{"formula": "CaO₉Si₄", "sg": "C2, No. 5", "xc": "DFT (r2SCAN)", "EST(h⁺) [eV]": 1.04, "depth of the hole polaron level [eV]": 2.63, "STH level depth on oxygen [eV]": 2.63}
{"formula": "DyOPZn", "sg": "R3̄m, No. 166", "xc": "DFT (r2SCAN)", "remark": "no self-trapped carrier was found", "EST(h⁺) [eV]": 0.00}
{"formula": "Ca2BiSbO6", "sg": "R3", "xc": "DFT (r2SCAN)", "EST(h⁺) [eV]": 0.75, "depth of the hole polaron level [eV]": 1.68}
{"formula": "cesium hexafluorotantalate(V)", "sg": "R3̄, No. 148", "xc": "DFT (r2SCAN)", "EST(h⁺) [eV]": 2.06, "depth of the hole polaron level [eV]": 4.84}
{"formula": "aluminum antimonate", "sg": "C2/m, No. 12", "xc": "DFT (r2SCAN)", "EST(h⁺) [eV]": 1.078, "depth of the hole polaron level [eV]": 2.46}